DFT results

formula & symmetry & functional & result \\
\hline
C12H22Cl2MgN10O6 & P-1 & r2SCAN+rVV10 shifted to the HSE06 gap & lowest photon energy with direct absorption coefficient α_dir ≥ 1 μm⁻¹ 4.04 eV; calculated blueshift of the absorption onset from the bandgap 0.09 eV; lowest photon energy with direct absorption coefficient α_dir ≥ 10 μm⁻¹ 4.13 eV; α_dir(589 nm) 0.00 per μm; ideal PCE at 0.5 μm absorber thickness (direct transitions only) 0.0 % \\
NpSrLi2Cl8 & P2/m & r2SCAN+rVV10 shifted to the HSE06 gap & lowest photon energy with direct absorption coefficient α_dir ≥ 1 μm⁻¹ 4.04 eV; calculated blueshift of the absorption onset from the bandgap 0.63 eV; α_dir(589 nm) 0.00 per μm; ideal PCE at 0.5 μm absorber thickness (direct transitions only) 0.3 % \\
Na2LiI3 & Immm & r2SCAN+rVV10 shifted to the HSE06 gap & lowest photon energy with direct absorption coefficient α_dir ≥ 1 μm⁻¹ 4.91 eV; calculated blueshift of the absorption onset from the bandgap 0.03 eV; lowest photon energy with direct absorption coefficient α_dir ≥ 10 μm⁻¹ 5.78 eV; α_dir(589 nm) 0.00 per μm; ideal PCE at 0.5 μm absorber thickness (direct transitions only) 0.0 % \\
AlPO4 tridymite & P6_3mc & r2SCAN shifted to the HSE06 gap & lowest photon energy with direct absorption coefficient α_dir ≥ 1 μm⁻¹ 8.98 eV; calculated blueshift of the absorption onset from the bandgap 1.86 eV; lowest photon energy with direct absorption coefficient α_dir ≥ 10 μm⁻¹ 9.56 eV; α_dir(589 nm) 0.00 per μm; ideal PCE at 0.5 μm absorber thickness (direct transitions only) 0.0 % \\